Calculated properties

DFT (r2SCAN) predicts that Fe5GeSi4 (space group P2_12_12_1, no. 19) (remark: the magnetic order is undecided) has a magnetic moment of 0.00 μB/formula unit.
DFT (PBEsol) gives CsKMoOF5 (space group Imm2) (remark: another spin order may be lower) a magnetic moment of 1.00 μB/formula unit.
DFT (r2SCAN) gives Fe3Nb2Zr14 (space group P6/mmm, no. 191) (remark: the magnetic order is undecided) a magnetic moment of 0.00 μB/formula unit.
DFT (r2SCAN) gives Ga2Co3 (space group P4/mmm, no. 123) (remark: the magnetic order is undecided) a magnetic moment of 2.44 μB/formula unit.
r2SCAN+rVV10 gives Pt2Cs3 (space group R-3, no. 148) a magnetic moment of 0.00 μB/formula unit.
DFT (r2SCAN) gives Be26ULa (space group F432, no. 209) a magnetic moment of 2.69 μB/formula unit.
r2SCAN+rVV10 gives La3CsO5 (space group R3m, no. 160) a magnetic moment of 0.00 μB/formula unit.
DFT (PBE) predicts that Fe2Ti3Si3 (space group P6_3/mcm, no. 193) has a magnetic moment of 0.00 μB/formula unit.
r2SCAN+U+rVV10 predicts that Ni3CaO6 (space group P6_3/m, no. 176) has a magnetic moment of 0.00 μB/formula unit.
r2SCAN+rVV10 gives TcAg2Br6 (space group R-3, no. 148) a magnetic moment of 0.00 μB/formula unit.
DFT (r2SCAN) gives CuZnFe4O8 (space group R3m) a magnetic moment of 11.00 μB/formula unit.
r2SCAN+U predicts that TiGe2O6 (space group P42/mnm) has a magnetic moment of 0.00 μB/formula unit.
DFT (r2SCAN) predicts that BeH2 (space group Pnma) has a magnetic moment of 0.00 μB/formula unit.
hybrid DFT (HSE06) gives Zr3N4 (space group Pnma) a magnetic moment of 0.00 μB/formula unit.
r2SCAN+rVV10 gives TiCoTe2 (space group Cmce, no. 64) (remark: the magnetic order is undecided) a magnetic moment of 0.00 μB/formula unit.
r2SCAN+rVV10 gives CaNiC2N2 (space group P2_1/m, no. 11) a magnetic moment of 0.00 μB/formula unit.
PW91 gives RuScSr2O6 (space group R-3, no. 148) (remark: another spin order may be lower) a magnetic moment of 2.98 μB/formula unit.
HSE06+D3 predicts that IrYSeS2 (space group Pnma, no. 62) has a magnetic moment of 0.00 μB/formula unit.
r2SCAN+U+rVV10 gives RuMnLiBr6 (space group P-1, no. 2) a magnetic moment of 0.00 μB/formula unit.
HISS gives CrLaS3 (space group Pnma, no. 62) (remark: other calculations of this phase find no net moment) a magnetic moment of 3.0 μB/formula unit.
r2SCAN+rVV10 predicts that LuMg2InO2(PO4)2 (space group P21/c) has a magnetic moment of 0.00 μB/formula unit.
hybrid DFT (HSE06) predicts that Ga4Sr3O9 (space group Cmm2, no. 35) has a magnetic moment of 0.00 μB/formula unit.
DFT (r2SCAN) predicts that Ir2Ni10Cu3Au (space group Pmmm) (remark: doubtful; another spin order may be lower) has a magnetic moment of 7.70 μB/formula unit.
r2SCAN+rVV10 gives CaSeO3 (space group Pnma) a magnetic moment of 0.00 μB/formula unit.